DFT results

| Formula | Space group | System | Functional | Remark | Result |
|---|---|---|---|---|---|
| spinel MgIn2Se4 | - | - | MACE-MPA-0 (machine-learned potential) | without LO-TO splitting | maximum zone-center phonon frequency (no LO-TO splitting) 221 cm^-1 |
| melt-quenched amorphous Te0.43Sb0.32As0.25 | - | - | r2SCAN+rVV10 | a learned potential made the glass | material density 5.724 g cm⁻³; Young's modulus E 23.178 GPa; mean coordination number ⟨r⟩ 2.733; mean bond length 2.776 Å; ΔE_form 0.050 eV/atom |
| CrMo2F9 | Cmcm | - | r2SCAN+U | - | mean atomic volume 16.0 Å3/atom |
| Sc3Mn3Al7Si5 | P63/mmc | - | r²SCAN | - | elastic constant C11 282 GPa; elastic constant C12 63.5 GPa; elastic constant C13 48.0 GPa; elastic constant C33 254 GPa; elastic constant C44 113 GPa |
| Ca2Rh3Ni2B4 | Fmmm | - | GGA-PBEsol | - | density of electronic states g(E) within roughly 0.4 eV on either side of the Fermi level 0.309 states/eV per atom; Hill-averaged shear modulus GH 81.50 GPa; VRH Young's modulus 209.9 GPa; Hill-averaged Poisson ratio 0.288; longitudinal acoustic velocity (polycrystalline average) 6.444 km/s; transverse acoustic velocity vT in polycrystalline form 3.517 km/s |
| ZnInAlTe2Se2 | P1 | at 600 K | r2SCAN+rVV10 | - | intragranular κ_lat along the a axis (grain size 100 nm) 1.6 W/mK; b-axis κph within one 100 nm crystallite 1.8 W/mK; single-grain lattice thermal conductivity κl (c axis, 100 nm grain) 1.7 W/mK |
| La2N2S | C2/c | p-type carriers | HSE06+SOC | - | thermoelectric power (TEP) at 300 K with doping of 1e+18 per cubic centimetre 594 μV K⁻¹; thermoelectric power (TEP) at 300 K with doping of 1e+19 per cubic centimetre 397 μV K⁻¹; thermoelectric power (TEP) at 300 K with doping of 1e+20 per cubic centimetre 209 μV K⁻¹; thermoelectric power (TEP) at 300 K with doping of 1e+21 per cubic centimetre 52 μV K⁻¹ |
| Pm-3m Ti3AlN(100) on P63/mmc BN(0001), fit 2 | - | - | r2SCAN+rVV10 with HSE06 band edges | this method failed a lab check: a barrier's change between two metals on one substrate | electron Schottky barrier 2.04 eV; hole Schottky barrier 3.47 eV |
| LaCe2Pd4Si4 | Immm | - | r²SCAN | - | La 5d partial density of states at the Fermi level per eV per La atom 0.67; La 4f partial density of states at the Fermi level per eV per La atom 0.062; Ce 5d partial density of states at the Fermi level per eV per Ce atom 0.79; Ce 4f partial density of states at the Fermi level per eV per Ce atom 0.97; Pd 4d partial density of states at the Fermi level per eV per Pd atom 0.27; Si 3p partial density of states at the Fermi level per eV per Si atom 0.49 |
| Y2AgC | R-3m | - | r²SCAN | - | plasma energy ħω_p 3.64 eV; square root of the mean-square Fermi velocity 4.85 ×10⁵ m/s; electrical resistivity times electron MFP 19.2 ×10⁻¹⁶ Ω m²; ωp,min 2.84 eV; plasma frequency along the direction where it is highest 3.99 eV; product of bulk resistivity and mean free path (ρ0λ) along the optimal axis 16.7 ×10⁻¹⁶ Ω m² |
| Sc4FeAl3 | Im-3m | (211)-oriented surface | r²SCAN | - | E_vac − EF 3.25 eV |
| Rb2W2O7 | P21/c | - | r2SCAN shifted to the HSE06 gap | - | n(0) 1.99; clamped-ion dielectric permittivity ε(∞) 3.95; n(589 nm) 2.04; birefringence in the long-wavelength limit 0.073; birefringence Δn at 589 nm 0.087; Abbe number (νd) 26 |